Calculated properties

optB88-vdW predicts that LaTi2Zn intermetallic [No. 123] (keeping the LaSc2Zn lattice) has a mean Fermi velocity of 1.653 10⁵ m/s.
LDA gives cesium iridium sulfide (CsIrS2) [No. 166] a mean Fermi velocity of 2.812 10⁵ m/s.